{"formula": "β-Zn2P2O7", "sg": "C2/m", "case": "interstitial Zn, in the growth that favours it most", "xc": "r²SCAN with HSE06 band edges", "remark": "further charges may be stable", "E_f(q = +2, EF = E_VBM) [eV]": -4.40, "E_f(q = 0, EF = E_VBM) [eV]": 4.25}
{"formula": "cubic magnesium arsenide", "sg": "Ia3̄, no. 206", "case": "Sc atom occupying a Mg lattice site, in the growth that favours it most", "xc": "r²SCAN with HSE06 band edges", "remark": "further charges may be stable", "E_f(q = +1, EF = E_VBM) [eV]": -0.75, "E_f(q = 0, EF = E_VBM) [eV]": 1.11, "E_f(q = -1, EF = E_VBM) [eV]": 3.73}
{"formula": "hexagonal LiMg₂RuH₇", "sg": "P6₃/mmc, no. 194", "case": "vacancy on the Li sublattice, in equilibrium with the phases into which the crystal would decompose", "xc": "r²SCAN with HSE06 band edges", "E_f(q = +3, EF = E_VBM) [eV]": -3.62, "E_f(q = +2, EF = E_VBM) [eV]": -1.36, "E_f(q = +1, EF = E_VBM) [eV]": 0.95, "E_f(q = 0, EF = E_VBM) [eV]": 3.04, "E_f(q = -1, EF = E_VBM) [eV]": 4.00}
{"formula": "orthorhombic Ag₂SnSeS₂", "sg": "Cmc2₁, no. 36", "case": "interstitial H, in the growth that favours it most", "xc": "r²SCAN+rVV10 with HSE06 band edges", "remark": "further charges may be stable", "E_f(q = +1, EF = E_VBM) [eV]": 0.35, "E_f(q = -1, EF = E_VBM) [eV]": 2.35}
{"formula": "hexagonal WMoSe₂S₂", "sg": "P6̄m2, no. 187", "case": "F atom occupying a Se lattice site, in the growth that favours it most", "xc": "r²SCAN+rVV10 with HSE06 band edges", "E_f(q = +1, EF = E_VBM) [eV]": 0.53, "E_f(q = 0, EF = E_VBM) [eV]": 1.41, "E_f(q = -1, EF = E_VBM) [eV]": 3.20}
{"formula": "Bi2MgO6", "sg": "P42/mnm", "case": "F on O's site, site 8j at 0.31 0.31 0.33, in equilibrium with the phases into which the crystal would decompose", "xc": "r²SCAN with HSE06 band edges", "remark": "further charges may be stable", "E_f(q = +1, EF = E_VBM) [eV]": -0.84}
{"formula": "orthorhombic BiScO₄", "sg": "Cmmm, no. 65", "case": "vacancy on the O sublattice, site 4g at 0.31 0 0, in equilibrium with the phases into which the crystal would decompose", "xc": "r²SCAN with HSE06 band edges", "remark": "further charges may be stable", "E_f(q = +2, EF = E_VBM) [eV]": -0.70, "E_f(q = +1, EF = E_VBM) [eV]": 0.50, "E_f(q = 0, EF = E_VBM) [eV]": 1.82}
{"formula": "tetragonal SrBiS₂F", "sg": "P4/nmm, no. 129", "case": "Cl atom occupying a S lattice site, site 2c at 0.25 0.25 0.81, in the growth that favours it most", "xc": "r²SCAN+rVV10 with HSE06 band edges", "remark": "further charges may be stable; By its imaginary polar vibration the perfect crystal would distort at 0 K, and these numbers are for the undistorted form", "E_f(q = +1, EF = E_VBM) [eV]": -0.90}
{"formula": "zinc silicate phase III", "case": "Si self-interstitial, in the growth that favours it most", "xc": "r²SCAN with HSE06 band edges", "remark": "further charges may be stable", "E_f(q = +2, EF = E_VBM) [eV]": -1.16, "E_f(q = 0, EF = E_VBM) [eV]": 6.23}
{"formula": "tetragonal Mg₄TeSe₂S", "sg": "P4̄m2, no. 115", "case": "vacancy on the Se sublattice, in the growth that favours it most", "xc": "r²SCAN+rVV10 with HSE06 band edges", "remark": "further charges may be stable", "E_f(q = +2, EF = E_VBM) [eV]": -0.80, "E_f(q = +1, EF = E_VBM) [eV]": 0.46, "E_f(q = 0, EF = E_VBM) [eV]": 1.58, "E_f(q = -1, EF = E_VBM) [eV]": 4.49, "E_f(q = -2, EF = E_VBM) [eV]": 7.87}
{"formula": "triclinic Ca₂ZrTiSi₂O₁₀", "sg": "P1̄, no. 2", "case": "F atom occupying an O lattice site, site 2i at 0.39 0.24 0.57, in the growth that favours it most", "xc": "r²SCAN with HSE06 band edges", "remark": "further charges may be stable", "E_f(q = +1, EF = E_VBM) [eV]": -2.74, "E_f(q = 0, EF = E_VBM) [eV]": 1.06}
{"formula": "grossite calcium dialuminate", "case": "Si atom occupying an Al lattice site, site 8f at 0.16 0.09 0.8, in the growth that favours it most", "xc": "r²SCAN with HSE06 band edges", "remark": "further charges may be stable", "E_f(q = +1, EF = E_VBM) [eV]": -3.38, "E_f(q = -1, EF = E_VBM) [eV]": 7.93}